Simulation summary

formula  theory  energy difference ΔE with respect to the starting configuration [eV]
Si: silicon with 1 C, 2 O and 1 H added, and 1 Si removed, structure 6a1e96  Ours   (PBEsol)  -1.43